DFT results

crystal  method  interfacial energy per unit area (γ_int) [J m-2]
erbium monosilicide contact to Ga2AsSb (110)  r²SCAN  0.18
titanium monoboride contact to SiGe (001)  r²SCAN  1.25
ErGa3 contact to germanium (001)  r²SCAN  0.31
Ti5Ge3 on Cd2SeTe(001)  r²SCAN  0.200
ErPt2 contact to SiGe (110)  r²SCAN  0.36
hafnium monosilicide contact to silicon (001), with interfacial Ge  r²SCAN  1.81
MgCu2 contact to silicon (110)  r²SCAN  0.80
silver contact to gallium antimonide (110)  r²SCAN  0.643
Sc3In contact to germanium (001)  r²SCAN  -1.69
TiN on Si(111)  r²SCAN  2.05
V2Ga5 on GaN(10-10)  r²SCAN  1.77
AuZn contact to SiGe (110)  r²SCAN  0.72
Hf5Sn3 contact to gallium arsenide (001)  r²SCAN  0.01
tantalum digermanide contact to silicon (001)  r²SCAN  1.14
vanadium aluminum carbide contact to diamond (001)  r²SCAN  2.68
titanium nitride contact to Ga2AsP (001)  r²SCAN  1.49